crystal	symmetry	case	theory	frequency ω at which the normalized cumulative κL reaches 50% [cm⁻¹]	frequency ω at which the normalized cumulative κL reaches 90% [cm⁻¹]
orthorhombic AlCrS3	Pnma	absolute temperature 300 K	r²SCAN	70	149
Dy2Ru2O7	Fd-3m	at 600 K	r²SCAN	50	239
trigonal MgSnTeO6	P321	absolute temperature 300 K	r²SCAN	60	124
tetragonal NiInTeO6	P42nm	absolute temperature 300 K	r²SCAN+U	84	193
tetragonal AgCu2NbSe4	P-42m	absolute temperature 300 K	r²SCAN+rVV10	26	57
monoclinic Rb2GeS3	C2/m	absolute temperature 300 K	r²SCAN+rVV10	33	84
monoclinic Sr5CaS6	C2/m	absolute temperature 300 K	r²SCAN+rVV10	54	124
orthorhombic KVOF3	Pnma	absolute temperature 300 K	r²SCAN+U	53	400